monoclinic RbK(O2)3 (space group C2/m); r²SCAN shifted to the HSE06 gap; refractive index extrapolated to infinite wavelength 2.05; high-frequency dielectric constant ε_∞ 4.21; zero-frequency electronic birefringence Δn(0) 0.240; birefringence Δn at 589 nm 2.670; direct absorption edge (α = 1 μm⁻¹) 1.40 eV; calculated absorption edge offset above E_g 0.03 eV
Mg0.25Ni0.75O (space group Fm-3m), configurationally random alloy; r²SCAN+U; volume 9.2 Å³ per atom
tetragonal NaAg4Br5 (space group I4/mmm); PBEsol; elastic constant C13 32.35 GPa; elastic constant C33 71.89 GPa; elastic constant C44 7.69 GPa; Poisson's ratio (Voigt–Reuss–Hill average) 0.384; polycrystalline longitudinal sound velocity 3.117 km/s; isotropic aggregate V_S 1.353 km/s
magnetoplumbite-type strontium hexaferrite; r²SCAN+U; shear modulus G 75.0 GPa; Young's modulus 198 GPa; Poisson ratio 0.32; volumetric mass density 5.07 g cm⁻³; bulk modulus B 181 GPa; A_U 0.08 [expt.: Young's modulus = 180 GPa (ceramic, 296 K), Poisson's ratio = 0.28 (ceramic, 296 K), density = 5.09 g/cm³ (M-type hexaferrite, powder, X-ray density)]